DFT results

Sc2Pt2Zn (Immm) by r²SCAN -> main component Vzz of the EFG tensor at Sc -2.03 ×10²¹ V/m², EFG asymmetry parameter η at the Sc site 0.17, Sc NQCC (absolute value) 10.8 MHz, maximum scandium nuclear quadrupole resonance (NQR) frequency 2.30 MHz, main component Vzz of the EFG tensor at Zn 11.1 ×10²¹ V/m², EFG asymmetry parameter η at the Zn site 0.60
FeSe2(010) (Pnnm) deposited on Cs2PbCl6(100) (Fm-3m) by r2SCAN+rVV10 -> work of separation W_sep 0.232 J/m2, shortest interatomic distance across the interface 2.31 Å, interfacial dipole energy 0.301 eV
La3InS6 (P21212), at 300 K by r²SCAN -> phonon frequency below which 50% of the heat is carried for a grain size of 100 nm 53 cm-1, phonon frequency below which 90% of the heat is carried for a grain size of 100 nm 119 cm-1
In15NbMo8O48 (Cmm2) by r2SCANh -> E_form -1.93 eV atom⁻¹
Mg2SeS (P-4m2), at 600 K by r²SCAN -> lattice component of thermal conductivity (κl) 9.1 W/m-K, phonon thermal conductivity of the isotopically pure crystal 9.3 W/m-K, lattice thermal conductivity of a polycrystal with 100 nm grains 5.9 W/m-K, thermal diffusivity of the lattice 5.5 mm²/s, constant-volume heat capacity 1.65 MJ/(m³ K), mode-heat-capacity-weighted average anharmonic linewidth as a percentage of frequency 1.9
BaPtAl2 (R-3m) by r²SCAN -> 450 nm reflectance 34 %, 550 nm reflectance 48 %, 633 nm reflectance 52 %, 650 nm reflectance 53 %
Y3CmS6 (P21/m) by r²SCAN -> 4d-projected electron count per Y site in the occupied bands 1.7, Cm 6d orbital occupancy per atom 1.8, Cm 5f orbital occupancy per atom 7.1, centroid of the occupied Cm 5f PDOS (VBM set to zero) -2.72 eV, 3p-projected electron count per S site in the occupied bands 4.7, centre of gravity of the occupied S 3p states with respect to the top of the valence band -2.17 eV
quadruple perovskite CaCu3Mn4O12 (Im-3) by r²SCAN -> total magnetic moment per atom 0.45 Bohr magnetons per atom
SrPt2In2 (I4/mmm) by r²SCAN -> bare Drude plasma energy 5.85 eV, minimum principal-axis bare plasma energy ħω_p,min 5.48 eV, position of the lowest plasmon resonance 11.73 eV, localised surface plasmon Q factor (−ε1/ε2) for 633 nm light 0.73, solar absorptivity of the opaque material 35 %, luminous transmittance of a 10 nm thick film 42 %
Sr2Ag3Sn6 (P-62m) by r²SCAN -> hyperbolic spectral bandwidth Δ(ħω) 0.00 eV, average interband ε₂ between 800 and 2500 nm 46
Mg2P2Se6 (R-3) by diffusion Monte Carlo on cohesion (with LDA's fixed nodes, against r2SCAN+rVV10) -> DMC correction to the cohesive energy -0.16 eV atom⁻¹
Ba5Sn2As6 (Pbam) by r2SCAN+rVV10 shifted to the HSE06 gap -> calculated blueshift of the absorption onset from the bandgap 0.28 eV, direct absorption onset at α = 10 μm⁻¹ 1.84 eV, direct optical absorption coefficient α at λ = 589 nm 14 per μm, ideal solar cell efficiency η (thickness L = 0.5 μm, direct absorption) 13.5 %
(V0.875In0.125)2O3 (C2/c), chemically disordered alloy by r2SCAN+U -> mean atomic volume 10.5 Å^3/atom
C4H12AgNSe5 (Cc) by r2SCAN+rVV10 -> average electron effective mass 1.40 m0
rock-salt YS (Fm-3m) by r²SCAN -> partial DOS of Y 4d states at EF per eV and Y atom 0.74, partial DOS of S 3p states at EF per eV and S atom 0.078
MgMoFe4 (F-43m) by r²SCAN -> mean atomic volume 13.3 Å^3/atom